Calculations on holes in Mg3WN4 [Pmn21] with HSE06+SOC yield a Seebeck coefficient α for a doping density of 1e+18/cm³ at 900 K of 844 μV K⁻¹, a Seebeck coefficient α for a doping density of 1e+19/cm³ at 900 K of 646 μV K⁻¹, a Seebeck coefficient α for a doping density of 1e+20/cm³ at 900 K of 448 μV K⁻¹ and a Seebeck coefficient α for a doping density of 1e+21/cm³ at 900 K of 254 μV K⁻¹.
With r2SCAN+SOC, we obtain for electrons as charge carriers in CaGa2As2 [R-3m, #166] (remark: The undoped crystal's own electrons and holes change the coefficient by 10 μV/K or more up to 10¹⁸ per cm³ at 300 K, up to 10¹⁹ at 600 K and up to 10¹⁹ at 900 K, and the second set's often at heavier doping and lower temperature too. Those values hang on the gap, and on giving electrons and holes the same relaxation time. r2SCAN usually makes a gap too narrow. HSE06 gives these bands a gap of 0.38 eV) a Seebeck coefficient α for a doping density of 1e+18/cm³ at 900 K of -19 μV K⁻¹, a Seebeck coefficient α for a doping density of 1e+19/cm³ at 900 K of -138 μV K⁻¹, a Seebeck coefficient α for a doping density of 1e+20/cm³ at 900 K of -225 μV K⁻¹ and a Seebeck coefficient α for a doping density of 1e+21/cm³ at 900 K of -110 μV K⁻¹.
Calculations on free holes in Au3P11 [Cm, #8] with HSE06+SOC yield a Seebeck coefficient α for a doping density of 1e+18/cm³ at 900 K of 498 μV K⁻¹, a Seebeck coefficient α for a doping density of 1e+19/cm³ at 900 K of 311 μV K⁻¹ and a Seebeck coefficient α for a doping density of 1e+20/cm³ at 900 K of 143 μV K⁻¹.
With r2SCAN+SOC, we obtain for electrons as charge carriers in Ni2In-type SrF2 a Seebeck coefficient α for a doping density of 1e+18/cm³ at 900 K of -558 μV K⁻¹, a Seebeck coefficient α for a doping density of 1e+19/cm³ at 900 K of -361 μV K⁻¹ and a Seebeck coefficient α for a doping density of 1e+20/cm³ at 900 K of -176 μV K⁻¹.
With HSE06+SOC, we obtain for electrons as charge carriers in InPO4 [Pnma, #62] a Seebeck coefficient α for a doping density of 1e+18/cm³ at 900 K of -523 μV K⁻¹, a Seebeck coefficient α for a doping density of 1e+19/cm³ at 900 K of -326 μV K⁻¹ and a Seebeck coefficient α for a doping density of 1e+20/cm³ at 900 K of -146 μV K⁻¹.
With r2SCAN+SOC, we obtain for electrons as charge carriers in Zn2GaO2N [Cmc21, #36] a Seebeck coefficient α for a doping density of 1e+18/cm³ at 900 K of -428 μV K⁻¹, a Seebeck coefficient α for a doping density of 1e+19/cm³ at 900 K of -237 μV K⁻¹ and a Seebeck coefficient α for a doping density of 1e+20/cm³ at 900 K of -88 μV K⁻¹.
With HSE06+SOC, we obtain for free holes in Bi2MgS4 [C2/m, #12] a Seebeck coefficient α for a doping density of 1e+18/cm³ at 900 K of 725 μV K⁻¹, a Seebeck coefficient α for a doping density of 1e+19/cm³ at 900 K of 527 μV K⁻¹, a Seebeck coefficient α for a doping density of 1e+20/cm³ at 900 K of 330 μV K⁻¹ and a Seebeck coefficient α for a doping density of 1e+21/cm³ at 900 K of 148 μV K⁻¹.
Calculations on free holes in AgSn2As3 [Cc, #9] with HSE06+SOC yield a Seebeck coefficient α for a doping density of 1e+18/cm³ at 900 K of -51 μV K⁻¹, a Seebeck coefficient α for a doping density of 1e+19/cm³ at 900 K of -1 μV K⁻¹, a Seebeck coefficient α for a doping density of 1e+20/cm³ at 900 K of 150 μV K⁻¹ and a Seebeck coefficient α for a doping density of 1e+21/cm³ at 900 K of 72 μV K⁻¹.